DFT results

- cubic Sc3Ga5O12 (Ia-3d), gallium-on-scandium antisite: r2SCAN with HSE06 band edges E_CBM - E(2+/4+) 5.10 eV, E(0/+) - E_VBM 1.07 eV, E_CBM - E(0/+) 4.37 eV, E(2-/0) - E_VBM 4.49 eV, E_CBM - E(2-/0) 0.96 eV
- tetragonal BaMgBiF (P4/nmm), fluorine-on-bismuth antisite: r2SCAN+rVV10 with HSE06 band edges (remark: further charges may be stable) E_CBM - E(+/2+) 1.16 eV, E(0/+) - E_VBM 0.74 eV, E_CBM - E(0/+) 0.76 eV
- rhombohedral CaY2ZrO6 (R3), calcium vacancy: hybrid DFT (HSE06) E_CBM - E(2+/3+) 5.18 eV, E(+/2+) - E_VBM 1.20 eV, E_CBM - E(+/2+) 5.03 eV, E(2-/-) - E_VBM 1.43 eV, E_CBM - E(2-/-) 4.80 eV
- cubic Ba2PtZrO6 (Fm-3m), platinum-on-barium antisite: r2SCAN with HSE06 band edges E_CBM - E(0/+) 2.46 eV
- monoclinic RbTi2Br9 (P2/c), interstitial hydrogen atom: DD-RSH-CAM E_CBM - E(0/+) 2.25 eV, E(-/0) - E_VBM 2.11 eV
- AlF3 (P4/nmm), Cl on F's site, site 8j at 0.12 0.12 0.09: r2SCAN with HSE06 band edges E_CBM - E(+/2+) 9.82 eV, E(0/+) - E_VBM 1.85 eV, E_CBM - E(0/+) 8.18 eV
- orthorhombic Ba2VN3 (Cmce), nitrogen self-interstitial: r2SCAN with HSE06 band edges (remark: further charges may be stable) E_CBM - E(2+/3+) 2.40 eV, E(+/2+) - E_VBM 0.38 eV, E_CBM - E(+/2+) 2.02 eV, E_CBM - E(0/+) 1.93 eV
- β-SiC, interstitial sodium atom: DD-RSH-CAM E_CBM - E(0/+) 0.04 eV
- Si2(CN2)N2 (Aea2), interstitial Si: r2SCAN with HSE06 band edges (remark: further charges may be stable) E_CBM - E(2+/4+) 5.44 eV, E(0/2+) - E_VBM 2.33 eV, E_CBM - E(0/2+) 3.45 eV, E(-/0) - E_VBM 3.24 eV, E_CBM - E(-/0) 2.53 eV
- tetragonal scheelite BiVO4 (I41/a), vanadium self-interstitial: DD-RSH-CAM E_CBM - E(4+/5+) 3.11 eV, E(3+/4+) - E_VBM 1.65 eV, E_CBM - E(3+/4+) 2.25 eV
- tetragonal rutile SnO2, arsenic on the tin site: r2SCAN with HSE06 band edges E_CBM - E(0/+) 0.02 eV
- cubic ordered Ga0.75Al0.25N (P-43m), nitrogen self-interstitial: r2SCAN with HSE06 band edges (remark: further charges may be stable) E_CBM - E(+/2+) 3.11 eV, E(0/+) - E_VBM 2.36 eV, E_CBM - E(0/+) 1.27 eV, E(-/0) - E_VBM 2.69 eV, E_CBM - E(-/0) 0.94 eV
- CuNb13O33 (C2/m), Cu on Nb's site, site 4i at 0.14 0 0.97: r2SCAN with HSE06 band edges (remark: further charges may be stable; By its imaginary polar vibration the perfect crystal would distort at 0 K, and these numbers are for the undistorted form) E_CBM - E(3-/2-) 1.67 eV, E(4-/3-) - E_VBM 1.95 eV, E_CBM - E(4-/3-) 0.03 eV